First-principles data

We ran DFT (PBEsol) on MoSn3S6Se2 [C2/m] and found that its cell volume is 561.0 Å³ and its number of formula units Z is 2.
When Ba3NiO4 [Pnnm] is calculated with hybrid DFT (HSE06), the cell volume is 319.8 Å³ and the number of formula units Z is 2.